* Mg2Ge2PBi3 (C2), +4.5% shear strain between [001] and [010]: r2SCAN meta-GGA frequency of the lowest Γ-point optical mode (negative values denote imaginary frequencies) 29.31 cm^-1